Calculated properties

formula  space group  method  reflectance (450 nm) [%]  reflectance (550 nm) [%]  reflectance (633 nm) [%]  reflectance (650 nm) [%]
Zr2CrPt intermetallic  P4/mmm, no. 123  r2SCAN  53  57  56  57
Sr2Ag2In3 intermetallic  C2/m, no. 12  r2SCAN  58  63  66  66
barium palladium silicide (BaPd2Si2)  C2/c, no. 15  r2SCAN  40  49  49  48
CaPtSn4 intermetallic  P2_1/m, no. 11  r2SCAN  62  65  67  67
YMg2Zn intermetallic  Cmcm, no. 63  r2SCAN  65  77  73  73
Ca2AgIn5 intermetallic  Cmcm, no. 63  r2SCAN  67  64  66  66
LaRuZn4  Pmma  r2SCAN  48  47  53  55
NiPSe  Pmn21  r2SCAN  51  49  44  44